InCuHfSeS2 [P21/m]
functional: PET-OMat-S (machine-learned potential)
aggregate shear-wave velocity V_S: 1.754 km s⁻¹
Θ_D (elastic): 203.7 K

Au3Ge [#59]
functional: BEEF-vdW
reflectivity R(λ = 589 nm): 67.38 %
extinction coefficient κ (λ = 589 nm): 4.461
refractive index at a wavelength of 193 nm: 1.296
extinction coefficient κ (λ = 193 nm): 1.815

MnPd6Cu [#225]
functional: r²SCAN
plasma energy: 5.52 eV
rms Fermi velocity ⟨v_F²⟩^(1/2): 4.14 ×10⁵ m/s
product of resistivity and mean free path: 8.10 ×10⁻¹⁶ Ω m²

Nb2SiTe4 [P-1]
functional: r2SCAN+rVV10
atomic volume: 25.9 A^3/atom

Pd2Se [C2/c]
functional: r²SCAN
plasma energy: 4.64 eV
rms Fermi velocity ⟨v_F²⟩^(1/2): 5.01 ×10⁵ m/s
product of resistivity and mean free path: 12.3 ×10⁻¹⁶ Ω m²
minimum unscreened plasma frequency: 4.06 eV
maximum plasma frequency: 5.22 eV
ρλ along the most favorable axis: 10.1 ×10⁻¹⁶ Ω m²

α-GaN, interstitial Be next to an As substitutional on N
functional: HSE
remark: the host may rearrange around As_N–Be_i(0)
metastable ε(+1/0) − E_v: 2.77 eV
metastable E_c − ε(+1/0): 0.43 eV

La2AgP2O [#12], P vacancy, site 4i at 0.45 0 0.55
functional: DD-RSH-CAM
ε(+1/0) − E_v: 0.51 eV
E_c − ε(+1/0): 0.00 eV

WO3 [P212121]
functional: HSE
high-frequency dielectric constant: 4.92
refr. index: 2.22
birefringence Δn: 0.252
reflectance in the transparent region below the gap: 0.143
optical polarizability: 7.19 Å³ per formula unit
experimental value: WO3 (P21/c): electronic permittivity 5 (300 K), refractive index 2.3, size of the birefringence 0.42 (single crystal, 298 K, maximum birefringence, modified Chaulnes method)